Simulation summary

Formula & Symmetry & Theory & Minimum direct quasiparticle gap within a single spin channel (G_0W_0, r²SCAN starting point) [eV] & CBM spin splitting (G0W0, r²SCAN starting point) [eV] & Eg (G0W0/r2SCAN) [eV] & Exchange splitting of the valence band maximum from G₀W₀ on top of r²SCAN [eV] & experiment \\
\hline
rock-salt MnO & Fm-3m & G0W0 from r²SCAN & 3.27 & 0.00 & 2.81 & 0.00 & band gap = 3.7 eV \\